Calculated properties

With DFT-r2SCAN, we obtain for orthorhombic Sn$_5$Ag (space group Cmmm) an energy above the convex hull of 234 meV atom⁻¹, an atomisation energy per atom of 2.96 eV atom⁻¹, a Fermi-level density of states of 0.44 per eV per atom, an unenhanced Sommerfeld coefficient γ of 6.18 mJ/(mol K²), a D$_{calc}$ of 7.40 g/cm3 and a heat of formation with spin-orbit effects included of 0.237 eV atom⁻¹.
With DFT-r2SCAN, we obtain for CrAm3N5 (space group I4/mcm) an energy above the convex hull of 0.0 meV atom⁻¹, an atomisation energy per atom of 4.94 eV atom⁻¹, a Fermi-level density of states of 0.51 per eV per atom, an unenhanced Sommerfeld coefficient γ of 10.80 mJ/(mol K²), a D$_{calc}$ of 11.91 g/cm3 and a heat of formation with spin-orbit effects included of -1.192 eV atom⁻¹.
With DFT-r2SCAN, we obtain for tetragonal InZn$_2$CuSe$_4$ (space group I$\bar{4}$2m) a phonon entropy at 50 K of 43.2 J/(mol K), a phonon entropy at 100 K of 116.0 J/(mol K), a phonon entropy at 200 K of 228.0 J/(mol K), a phonon entropy at 298 K of 302.4 J/(mol K), a phonon entropy at 600 K of 437.6 J/(mol K) and a phonon entropy at 1000 K of 539.2 J/(mol K).
With r2SCAN+rVV10, we obtain for tetragonal Ba$_3$Ge$_2$Te$_6$ (space group I4/mmm) an energy above the convex hull of 125 meV atom⁻¹, an atomisation energy per atom of 3.81 eV atom⁻¹, a Fermi-level density of states of 0.22 per eV per atom, an unenhanced Sommerfeld coefficient γ of 5.6 mJ/(mol K²), a D$_{calc}$ of 5.38 g/cm3 and a heat of formation with spin-orbit effects included of -1.097 eV atom⁻¹.
With r2SCAN+rVV10, we obtain for MgCdSe2 (space group R3m) a constant-volume heat capacity (Cv, 50 K) of 36.0 J/(mol K), a constant-volume heat capacity (Cv, 100 K) of 65.2 J/(mol K), a constant-volume heat capacity (Cv, 200 K) of 87.6 J/(mol K), a constant-volume heat capacity (Cv, 298 K) of 94.0 J/(mol K), a constant-volume heat capacity (Cv, 600 K) of 98.4 J/(mol K) and a constant-volume heat capacity (Cv, 1000 K) of 99.2 J/(mol K).
With r2SCAN, quasi-harmonic to first order, at constant pressure, with the electrons' part, if any, we obtain for Fe4EuP12 (space group Im-3, #204) a C$_p$(300 K) from r2SCAN of 362 J/(mol K).
Calculations on tetragonal Zr$_2$MgSc$_3$ (space group P4/mmm) with DFT-r2SCAN yield an energy above the convex hull of 21 meV atom⁻¹, an atomisation energy per atom of 4.20 eV atom⁻¹, a Fermi-level density of states of 1.11 per eV per atom, an unenhanced Sommerfeld coefficient γ of 15.66 mJ/(mol K²) and a D$_{calc}$ of 3.98 g/cm3.
With DFT-r2SCAN, we obtain for beta-CuRbC$_2$ a phonon entropy at 50 K of 26.4 J/(mol K), a phonon entropy at 100 K of 55.6 J/(mol K), a phonon entropy at 200 K of 98.0 J/(mol K), a phonon entropy at 298 K of 128.0 J/(mol K), a phonon entropy at 600 K of 187.6 J/(mol K) and a phonon entropy at 1000 K of 234.4 J/(mol K).
With DFT-r2SCAN, we obtain for rutile-type iridium dioxide (IrO2) a constant-volume heat capacity (Cv, 50 K) of 5.1 J/(mol K), a constant-volume heat capacity (Cv, 100 K) of 18.0 J/(mol K), a constant-volume heat capacity (Cv, 200 K) of 38.1 J/(mol K), a constant-volume heat capacity (Cv, 298 K) of 51.3 J/(mol K), a constant-volume heat capacity (Cv, 600 K) of 66.9 J/(mol K) and a constant-volume heat capacity (Cv, 1000 K) of 71.7 J/(mol K). Experimentally, it has a heat capacity of 57.3 J/(mol K) (298 K).
Calculations on C36 Co$_2$Ti (space group P6$_3$/mmc) with r2SCAN+DMFT at 600 K with a fixed double counting yield a magnetic-ion contribution to the states at the poorer edge of the DMFT gap (0 if there is no gap or a wide band sets it) of 0.00 % and an electronic heat capacity coefficient by DMFT of 14.4 mJ/(mol K²).
Calculations on tetragonal cobalt distannide (CoSn2) (space group I4/mcm) with PBEsol+DMFT yield a coefficient of the T-linear term in the electronic heat capacity of 4.764 mJ/(mol K²).
With DFT-r2SCAN, we obtain for Pr2Pd3Ge5 (space group Ibam) an energy above the convex hull of 0.0 meV atom⁻¹, a Fermi-level density of states of 0.30 per eV per atom, an unenhanced Sommerfeld coefficient γ of 7.1 mJ/(mol K²) and a D$_{calc}$ of 8.32 g/cm3.
Calculations on tetragonal CuAu$_2$ (space group I4/mmm) with PET-OMAD-S (machine-learned potential) yield a lowest q = 0 optical phonon frequency ν$_{opt}$ (minus sign if imaginary) of 69.86 1/cm, a directionally averaged linear coefficient of thermal expansion (CTE) at 300 K of 15.03 ×10⁻⁶ K⁻¹, a Gruneisen gamma at 300 K of 2.641, an isobaric heat capacity at 300 K of 75.36 J/(mol K) and an entropy (298.15 K) of 129.81 J/(mol K).
With DFT-r2SCAN, we obtain for Pt14AuIn (space group Amm2) an energy above the convex hull of 54 meV atom⁻¹, an atomisation energy per atom of 5.39 eV atom⁻¹, a Fermi-level density of states of 1.38 per eV per atom, an unenhanced Sommerfeld coefficient γ of 52.0 mJ/(mol K²), a D$_{calc}$ of 20.15 g/cm3 and a heat of formation with spin-orbit effects included of -0.053 eV atom⁻¹.
With r2SCAN+U, we obtain for tetragonal lanthanum manganite (LaMnO3) (space group P4/mbm) an energy above the convex hull of 26 meV atom⁻¹, a Fermi-level density of states of 0.10 per eV per atom, an unenhanced Sommerfeld coefficient γ of 1.20 mJ/(mol K²) and a D$_{calc}$ of 6.68 g/cm3. Measurements on LaMnO3 (distorted perovskite, pseudocubic) find a density of 6.89 g/cm³ (calculated from crystal structure).
With r2SCAN+U, we obtain for Mn2ErO5 (space group Pbam, #55) a constant-volume heat capacity (Cv, 50 K) of 16.0 J/(mol K), a constant-volume heat capacity (Cv, 100 K) of 49.6 J/(mol K), a constant-volume heat capacity (Cv, 200 K) of 110.4 J/(mol K), a constant-volume heat capacity (Cv, 298 K) of 146.4 J/(mol K), a constant-volume heat capacity (Cv, 600 K) of 183.2 J/(mol K) and a constant-volume heat capacity (Cv, 1000 K) of 193.6 J/(mol K).
With r2SCAN+U, we obtain for monoclinic Mn$_4$Y$_3$CaO$_{12}$ (space group Pm) a constant-volume heat capacity (Cv, 50 K) of 40 J/(mol K), a constant-volume heat capacity (Cv, 100 K) of 146 J/(mol K), a constant-volume heat capacity (Cv, 200 K) of 316 J/(mol K), a constant-volume heat capacity (Cv, 298 K) of 398 J/(mol K), a constant-volume heat capacity (Cv, 600 K) of 470 J/(mol K) and a constant-volume heat capacity (Cv, 1000 K) of 488 J/(mol K).
With DFT-r2SCAN, we obtain for monoclinic BiLaO$_4$ (space group C2/c) a phonon entropy at 50 K of 12.0 J/(mol K), a phonon entropy at 100 K of 39.6 J/(mol K), a phonon entropy at 200 K of 94.8 J/(mol K), a phonon entropy at 298 K of 139.8 J/(mol K), a phonon entropy at 600 K of 233.4 J/(mol K) and a phonon entropy at 1000 K of 307.2 J/(mol K).
With DFT-r2SCAN, we obtain for tetragonal Rh$_4$SrP$_2$ (space group P4$_2$/mnm) an energy above the convex hull of 70 meV atom⁻¹, an atomisation energy per atom of 5.13 eV atom⁻¹, a Fermi-level density of states of 0.48 per eV per atom, an unenhanced Sommerfeld coefficient γ of 7.98 mJ/(mol K²) and a D$_{calc}$ of 8.56 g/cm3.
Calculations on tetragonal Zn$_3$AgPt$_{12}$ (space group P4/mmm) with DFT-r2SCAN yield an energy above the convex hull of 18 meV atom⁻¹, an atomisation energy per atom of 4.99 eV atom⁻¹, a Fermi-level density of states of 0.80 per eV per atom, an unenhanced Sommerfeld coefficient γ of 30.1 mJ/(mol K²), a D$_{calc}$ of 18.31 g/cm3 and a heat of formation with spin-orbit effects included of -0.253 eV atom⁻¹.
Calculations on hexagonal Ga$_5$InSr$_5$ (space group P$\bar{6}$m2) with DFT-r2SCAN yield an energy above the convex hull of 49 meV atom⁻¹, an atomisation energy per atom of 2.82 eV atom⁻¹, a Fermi-level density of states of 0.59 per eV per atom, an unenhanced Sommerfeld coefficient γ of 15.3 mJ/(mol K²) and a D$_{calc}$ of 4.86 g/cm3.
With DFT-r2SCAN, we obtain for LaCu4In8 (space group I4/mmm) an energy above the convex hull of 91 meV atom⁻¹, an atomisation energy per atom of 3.12 eV atom⁻¹, a Fermi-level density of states of 0.34 per eV per atom, an unenhanced Sommerfeld coefficient γ of 10.3 mJ/(mol K²) and a D$_{calc}$ of 8.24 g/cm3.
Calculations on rhombohedral InHgSbSe (space group R3m) with PET-OMAD-S (machine-learned potential) yield a lowest q = 0 optical phonon frequency ν$_{opt}$ (minus sign if imaginary) of 23.78 1/cm, a directionally averaged linear coefficient of thermal expansion (CTE) at 300 K of 6.126 ×10⁻⁶ K⁻¹, an α$_{⊥c}$(300 K) of 5.802 ×10⁻⁶ K⁻¹, an α$_c$ at 300 K of 6.773 ×10⁻⁶ K⁻¹, a Gruneisen gamma at 300 K of 0.640 and an isobaric heat capacity at 300 K of 97.28 J/(mol K).
With PBEsol+DMFT, we obtain for Ru2Al3 (space group Fmmm) a coefficient of the T-linear term in the electronic heat capacity of 3.100 mJ/(mol K²).